compound, space group, case, experimental value, theory, remark, result
Mg2Cd3S5, Imm2, "(100) surface, 8.1 Å film", -, HISS+SOC, -, surface electron affinity 3.48 eV
BaNi2Rh, Pmmn, -, -, r²SCAN, -, reflectance (450 nm) 51 %; reflectance (550 nm) 54 %; reflectance (633 nm) 56 %; reflectance (650 nm) 57 %
Fe2O3, C2/c, -, Fe2O3 (γ): saturation moment per atom 0.48 μB (0 K), r²SCAN+U, -, magnetic moment 0.00 μB per atom
HgSe, Pnma, "sheet, 3 layers", -, HSE06+D3, -, electron effective mass 0.18 electron masses
rhombohedral AgIrS₂, R3̄m, -, -, HSE06, -, computed band gap 1.84 eV
Sr2Co2O5, Ima2, -, -, r²SCAN+D3, -, isotropic shear modulus 48.0 GPa; isotropic Young's modulus 126 GPa; isotropic Poisson's ratio 0.312; elastic constant C11 157 GPa; elastic constant C12 93.1 GPa; elastic constant C13 76.6 GPa
AgSO3F, P21, "O vacancy, site 2a at 0.22 0.62 0.89, in the growth that favours it most", -, r²SCAN with HSE06 band edges, further charges may be stable, formation energy with Fermi level in mid gap 0.59 eV
SrCaSn2O6, Pmn21, "Ge substituting for Sn, 1 in 8", -, HSE06, -, computed widest gap near the Fermi level 3.710 eV; computed gap between filled and empty levels 3.710 eV
rhombohedral SrTiSb₂, R3̄m, "(112̄0) slab, 4.1 Å thick", -, PBEsol, -, surface energy 0.61 J/m²
orthorhombic C₈H₁₆Br₄S₄Sn, Cmcm, -, -, r²SCAN+rVV10, -, electron effective mass 1.30 electron masses
LuRu, Pm-3m, -, -, r²SCAN, -, unscreened plasma energy of free electrons 7.31 eV; lowest plasmon 12.01 eV; sunlight absorbed by an opaque piece 39 %; daylight through a 10 nm film 40 %; mean interband ε2 from 800 to 2500 nm 6.8
MoPd6Cu, P4/mmm, -, -, r²SCAN, -, states at the Fermi level per eV per atom of its element (Mo 4d) 1.27; states at the Fermi level per eV per atom of its element (Pd 4d) 0.50; states at the Fermi level per eV per atom of its element (Cu 3d) 0.35